PbSi7 in #6 by GFN1-xTB (tight binding) -> volume of the conventional unit cell 192.5 Å³, number of atoms in the cell 8